As1 Ga1 Hg1 S1 (R3m) | BEEF-vdW | formation energy -0.3 eV per atom
Ga1 N1 Zr2 (P6_3/mmc) | PET-OMAD-S (machine-learned potential) | formation energy -1.3 eV per atom
Cd1 S4 Sn3 (P4/mmm) | DFT-LDA | formation energy -0.5 eV per atom
CeAm3As4 (Cmmm) | r2SCAN+rVV10 | formation energy -1.4 eV per atom
Nb2Co4Si3 (P-3m1) | SevenNet-l3i5 (machine-learned potential) (remark: doubtful: it relaxed to a cell whose proportions differ from the given one's by over 8%) | formation energy -0.4 eV per atom
B14 Be1 Sc1 (Imma) | r2SCAN meta-GGA | formation energy -0.2 eV per atom
Al1 Co2 Cu2 Ga1 Ru2 (P4mm) | HSE06 hybrid DFT (remark: doubtful: it includes the strain energy of another functional's geometry) | formation energy -0.1 eV per atom
TiV3Te8 (R-3m) | r2SCAN+rVV10 | formation energy -0.5 eV per atom
Cd1 Fe1 La2 O6 (R-3) | r2SCAN meta-GGA | formation energy -2.6 eV per atom
RbAgCu2Cl4 (I222) | r2SCAN+rVV10 | formation energy -1.0 eV per atom
Cd2 Te6 Tl3 U1 (C2/m) | r2SCAN+rVV10 | formation energy -0.5 eV per atom
Ag1 Cd2 Ga1 Se4 (Pm) | r2SCAN meta-GGA | formation energy -0.6 eV per atom
Li2MgI4 (Cmmm) | rSCAN (remark: doubtful: it includes the strain energy of another functional's geometry) | formation energy -1.4 eV per atom
Ge7 O16 Ti1 (P2/m) | r2SCAN meta-GGA | formation energy -2.0 eV per atom
Ni3 P1 (I-4) | r2SCANh | formation energy -0.4 eV per atom [experiment: formation enthalpy -202.5 kJ/mol, or -0.5247 eV/atom (Fe3P type, from red phosphorus)]
As1 Ca1 P1 Pd2 (I4mm) | PET-OMat-S (machine-learned potential) | formation energy -0.8 eV per atom
B2 Ca1 S6 Sn1 (R-3) | r2SCAN meta-GGA | formation energy -0.8 eV per atom
Hf1 Sb1 Ti1 (P-62m) | TPSS (remark: doubtful: it includes the strain energy of another functional's geometry) | formation energy -0.5 eV per atom
Nb1 O2 (I4_1/a) | r2SCAN meta-GGA | formation energy -2.8 eV per atom [experiment: Nb1 O2 (α, I41/a): formation enthalpy -795.3 kJ/mol (298 K)]
Ag1 Sr2 Tl1 (P2_1/m) | BEEF-vdW | formation energy -0.3 eV per atom
Pd2 Sn1 Zr2 (P4/mbm) | MS-PBEl (remark: doubtful: it includes the strain energy of another functional's geometry) | formation energy -0.8 eV per atom
HfWS2Te2 (P3m1) | SCAN (remark: doubtful: it includes the strain energy of another functional's geometry) | formation energy -0.7 eV per atom
ZrCuSn (P-6m2) | SevenNet-0 (machine-learned potential) | formation energy -0.4 eV per atom
Al4 B2 Mo2 Ru1 (Pmmm) | r2SCAN meta-GGA | formation energy -0.5 eV per atom